Computed values

threefold F in HfO2, 2 nm on 1.43 nm of SiO2 with a dipole of −0.2 V | HSE06 trap levels in a multiphonon trap-assisted tunnelling and Tsu-Esaki device model | common logarithm of the gate leakage in amperes per square centimeter -3.11
Ba2Yb(BO3)2 in C2/m | DFT (r2SCAN) | shear modulus G 39 GPa | Young's modulus 103 GPa
Y₂Sc₃InN₆ in Cm, neutral N interstitial (Nᵢ), 24 atoms per supercell, pure elements as reference | WC (remark: doubtful: it includes the strain energy of another functional's geometry) | ΔE_f 1.97 eV
AlIn2GaAsP3 in Cm | PBEsol+D3(BJ) | theoretical band gap 1.06 eV
Li₂PdSb in F4̄3m | PBEsol with the coupling to phonons | electronic specific heat coefficient γ 4.14 mJ/(mol K²)
AuSbTe in C2/m | r2SCAN+rVV10 | mass per unit volume 9.56 g/cm^3 | energy relative to the most stable decomposition products -17 meV atom⁻¹ | cohesive energy of the solid 3.13 eV atom⁻¹ | density of states at the Fermi level 0.30 per eV per atom
Chevrel phase InMo₆S₈ | DFT (r2SCAN) | mass per unit volume 5.65 g/cm^3 | energy relative to the most stable decomposition products 14 meV atom⁻¹ | cohesive energy of the solid 4.74 eV atom⁻¹ | density of states at the Fermi level 0.49 per eV per atom
B-ditantalum pentoxide | DFT (r2SCAN) | electronic part of the relative permittivity at the r²SCAN level 5.14 [measured: Ta2O5 (phase not stated): electronic permittivity 4.84 (refractive index squared)]